* Pb2Sn2SeTe3 (R3m), +0.5% biaxial strain in the (0001) plane: r2SCAN (remark: doubtful: the cells may differ in a second way, such as a distortion that only some of them made, so their differences needn't come from the stated change) lowest q = 0 optical phonon frequency ν_opt (minus sign if imaginary) -42.50 cm⁻¹
* AlB2-type BaGa2: HSE06 lowest q = 0 optical phonon frequency ν_opt (minus sign if imaginary) 77.96 cm⁻¹
* Y2PdRh (P4/mmm): rev-vdW-DF2 lowest q = 0 optical phonon frequency ν_opt (minus sign if imaginary) 87.57 cm⁻¹
* half-Heusler HfPtGe (No. 216), external pressure of 5 GPa: PBEsol lowest q = 0 optical phonon frequency ν_opt (minus sign if imaginary) 182.6 cm⁻¹, orientation-averaged phonon thermal conductivity at 300 K 21.53 W/m-K, mean κ_lat of the monoisotopic crystal at T = 300 K 22.15 W/m-K
* Fe4Ni3Mn (No. 47): r2SCAN (remark: doubtful) lowest q = 0 optical phonon frequency ν_opt (minus sign if imaginary) 114.5 cm⁻¹
* K2H6PbO6 (No. 148): PBEsol (remark: doubtful: it relaxed to a cell whose proportions differ from the given one's by over 8%) lowest q = 0 optical phonon frequency ν_opt (minus sign if imaginary) 76.14 cm⁻¹, one-third of the trace of the high-frequency dielectric tensor 3.228, static refractive index n(0) averaged over directions 1.797, optical birefringence (extraordinary minus ordinary) 0.046
* BaCu2Al (No. 166), +2.25% uniaxial deformation along [0001], cell otherwise fixed: r2SCAN lowest q = 0 optical phonon frequency ν_opt (minus sign if imaginary) 50.98 cm⁻¹
* Rh2AlSi2 (No. 164), fixed Ni2AlSi2 cell: MACE-MPA-0 (machine-learned potential) lowest q = 0 optical phonon frequency ν_opt (minus sign if imaginary) 172.7 cm⁻¹
* NiPd2Zn (Fm-3m): optB88-vdW lowest q = 0 optical phonon frequency ν_opt (minus sign if imaginary) 135.7 cm⁻¹
* pilsenite (Bi4Te3) (No. 166): PET-OMAD-S (machine-learned potential) lowest q = 0 optical phonon frequency ν_opt (minus sign if imaginary) 35.53 cm⁻¹
* SnGe3Si2N8 (No. 160): PET-OMat-S (machine-learned potential) lowest q = 0 optical phonon frequency ν_opt (minus sign if imaginary) 141.4 cm⁻¹, orientation-averaged phonon thermal conductivity at 300 K 17.59 W/m-K, lattice contribution to the thermal conductivity normal to the c axis at 300 K 16.21 W/m-K, κ_L,c(300 K) 20.34 W/m-K, mean κ_lat of the monoisotopic crystal at T = 300 K 18.48 W/m-K
* Pd5ZnP (No. 123): PBEsol lowest q = 0 optical phonon frequency ν_opt (minus sign if imaginary) 83.45 cm⁻¹